crystal	space group	case	theory	surface energy averaged over both terminations [J/m2]	mean direction-averaged surface stress (tensile positive) [N/m]
CaMn4Al8	I4/mmm	(110) surface, ending in CaMn2 over 2 Al, 2 Al and 2 Mn and, on the other side, ending in 2 Al over 2 Al and 2 Mn	DFT-r2SCAN	1.49	0.6